Simulation summary

Calculations on neutral antisite Bi on the In sublattice (BiIn) in rhombohedral indium bismuth telluride In2BiTe (R-3m) (28-atom supercell, referenced to the pure elements) with OFR2 (remark: doubtful: it includes the strain energy of another functional's geometry) yield a formation enthalpy of 0.18 eV. Calculations on a neutral Al interstitial in Ga6Al2NP7 (Cm) (48-atom cell, from the pure elements) with r2SCAN+D3(BJ) yield a formation enthalpy of 4.02 eV. Calculations on a neutral Pd vacancy in SmPdSn (Pnma) (Pd-rich) with r2SCAN yield a formation enthalpy of 2.05 eV. With TPSS, we obtain for a neutral Li interstitial defect (Li(i)) in trigonal scandium indium aluminum nitride ScInAl2N4 (P3m1) (32-atom supercell, referenced to the pure elements) (remark: doubtful: it includes the strain energy of another functional's geometry) a formation enthalpy of 1.20 eV. Calculations on a neutral Ge monovacancy (VGe) in orthorhombic silver metagermanate (P212121) (germanium chemical potential at its upper limit) with r2SCAN (remark: ends as Ag on Ge's site beside a vacancy of Ag) yield a formation enthalpy of 7.61 eV. With r2SCAN, we obtain for a neutral Ni interstitial in Pd4NiAlP (P4/mmm) (28-atom cell, from the pure elements) a formation enthalpy of 1.73 eV. Calculations on a neutral Ba interstitial in Ba2CuGa7 (P4mm) (30-atom cell, from the pure elements) with r2SCAN (remark: doubtful) yield a formation enthalpy of 4.16 eV. Calculations on a neutral Ti monovacancy (VTi) in hexagonal TiPtAl intermetallic (P63/mmc) (36-atom supercell, referenced to the pure elements) with OFR2 (remark: doubtful: it includes the strain energy of another functional's geometry) yield a formation enthalpy of 1.89 eV. With PBEsol, we obtain for neutral antisite Cr on the Co sublattice (CrCo) in rhombohedral magnesium chromium cobalt sulfide Mg2CrCo3S8 (R-3m) (28-atom supercell, referenced to the pure elements) (remark: not the ground state) a formation enthalpy of -0.57 eV. With HSE06, we obtain for a neutral B monovacancy (VB) in orthorhombic iridium boride Ir3B2 (Fdd2) (30-atom host supercell, Ir-rich regime) (remark: doubtful: it includes the strain energy of another functional's geometry) a formation enthalpy of 1.85 eV. With SevenNet-0 (machine-learned potential), we obtain for a neutral Mg monovacancy (VMg) in cubic magnesium silicide (Fm-3m) (48-atom host supercell, Si-rich regime) a formation enthalpy of 1.01 eV. Calculations on neutral antisite Ga on the Ti sublattice (GaTi) (next to 3 As, 3 Ga and 2 Ti) in hexagonal titanium gallium arsenide Ti10Ga3As3 (P-62m) (48-atom supercell, referenced to the pure elements) with r2SCAN+SOC (remark: doubtful: it includes the strain energy of another functional's geometry) yield a formation enthalpy of 1.74 eV.